r²SCAN gives YMgPd4In2 [R-3m] a plasma energy of 5.34 eV, a root-mean-square Fermi velocity of 7.93 ×10⁵ m/s, a ρ0λ product of 14.3 ×10⁻¹⁶ Ω m², a lowest Drude plasma frequency of 4.33 eV, a largest principal plasma frequency of 5.78 eV and a product of resistivity and electron mean free path along the most favourable axis of 12.4 ×10⁻¹⁶ Ω m².
r²SCAN+rVV10 gives Na2Sn3Te6 [C2/m] a plasma energy of 3.05 eV, a root-mean-square Fermi velocity of 5.37 ×10⁵ m/s, a ρ0λ product of 30.5 ×10⁻¹⁶ Ω m², a lowest Drude plasma frequency of 1.82 eV, a largest principal plasma frequency of 3.51 eV and a product of resistivity and electron mean free path along the most favourable axis of 23.5 ×10⁻¹⁶ Ω m².
r²SCAN gives LaSc4S6 [Cmcm] a plasma energy of 3.03 eV, a root-mean-square Fermi velocity of 4.40 ×10⁵ m/s, a ρ0λ product of 24.8 ×10⁻¹⁶ Ω m², a lowest Drude plasma frequency of 0.98 eV, a largest principal plasma frequency of 3.73 eV and a product of resistivity and electron mean free path along the most favourable axis of 16.9 ×10⁻¹⁶ Ω m².
r²SCAN predicts that Ni5PdGa2 [Pbam] has a plasma energy of 3.92 eV, a root-mean-square Fermi velocity of 3.62 ×10⁵ m/s, a ρ0λ product of 13.5 ×10⁻¹⁶ Ω m², a lowest Drude plasma frequency of 3.79 eV, a largest principal plasma frequency of 4.13 eV and a product of resistivity and electron mean free path along the most favourable axis of 12.0 ×10⁻¹⁶ Ω m².
r²SCAN predicts that Fe7CoN2 [Fm-3m] has a plasma energy of 3.17 eV, a root-mean-square Fermi velocity of 2.46 ×10⁵ m/s, a ρ0λ product of 15.2 ×10⁻¹⁶ Ω m² and a current spin polarization of 29 %.
r²SCAN gives Sc8IrZn2 [C2/m] a plasma energy of 1.90 eV, a root-mean-square Fermi velocity of 2.22 ×10⁵ m/s, a ρ0λ product of 31.8 ×10⁻¹⁶ Ω m², a lowest Drude plasma frequency of 1.67 eV, a largest principal plasma frequency of 2.06 eV and a product of resistivity and electron mean free path along the most favourable axis of 28.6 ×10⁻¹⁶ Ω m².
r²SCAN gives CoPtCu [P4/nmm] a plasma energy of 6.60 eV, a root-mean-square Fermi velocity of 6.32 ×10⁵ m/s, a ρ0λ product of 8.18 ×10⁻¹⁶ Ω m², a lowest Drude plasma frequency of 5.86 eV, a largest principal plasma frequency of 6.94 eV and a product of resistivity and electron mean free path along the most favourable axis of 6.89 ×10⁻¹⁶ Ω m².
r²SCAN gives ScZn2 [Imma] a plasma energy of 4.61 eV, a root-mean-square Fermi velocity of 5.33 ×10⁵ m/s, a ρ0λ product of 12.9 ×10⁻¹⁶ Ω m², a lowest Drude plasma frequency of 4.03 eV, a largest principal plasma frequency of 4.97 eV and a product of resistivity and electron mean free path along the most favourable axis of 11.0 ×10⁻¹⁶ Ω m².
r²SCAN+U gives Sr2CrReO6 [Fm-3m] a plasma energy of 2.38 eV, a root-mean-square Fermi velocity of 3.23 ×10⁵ m/s, a ρ0λ product of 28.8 ×10⁻¹⁶ Ω m² and a current spin polarization of -100 %.
r²SCAN gives Sc2InGe2 [P4/mbm] a plasma energy of 3.40 eV, a root-mean-square Fermi velocity of 3.98 ×10⁵ m/s, a ρ0λ product of 18.2 ×10⁻¹⁶ Ω m², a lowest Drude plasma frequency of 3.22 eV, a largest principal plasma frequency of 3.49 eV and a product of resistivity and electron mean free path along the most favourable axis of 17.7 ×10⁻¹⁶ Ω m².
r²SCAN predicts that Sc4Ni2PdIn [R-3m] has a plasma energy of 4.05 eV, a root-mean-square Fermi velocity of 4.66 ×10⁵ m/s, a ρ0λ product of 14.5 ×10⁻¹⁶ Ω m², a lowest Drude plasma frequency of 3.73 eV, a largest principal plasma frequency of 4.20 eV and a product of resistivity and electron mean free path along the most favourable axis of 13.5 ×10⁻¹⁶ Ω m².
r²SCAN gives ScFe2In [Pmma] a plasma energy of 2.45 eV, a root-mean-square Fermi velocity of 2.56 ×10⁵ m/s, a ρ0λ product of 22.9 ×10⁻¹⁶ Ω m², a lowest Drude plasma frequency of 1.51 eV, a largest principal plasma frequency of 2.84 eV and a product of resistivity and electron mean free path along the most favourable axis of 17.2 ×10⁻¹⁶ Ω m².